Computed values

Ti2Sn in P63/mmc
functional: the learned potential PET-MAD
ΔE_MLIP (lowest alternative structure found minus the crystal, each at its MLIP-relaxed geometry): 7 meV per atom

Ce3Fe2O9 in P4/mmm
functional: the learned potential PET-OMATPES
ΔE_MLIP (lowest alternative structure found minus the crystal, each at its MLIP-relaxed geometry): 65 meV per atom

La3Si3F2 in Cmcm
functional: the learned potential PET-OMATPES
ΔE_MLIP (lowest alternative structure found minus the crystal, each at its MLIP-relaxed geometry): 77 meV per atom

Zr2Re4Os3 intermetallic in Immm
functional: the learned potential PET-MAD
ΔE_MLIP (lowest alternative structure found minus the crystal, each at its MLIP-relaxed geometry): -232 meV per atom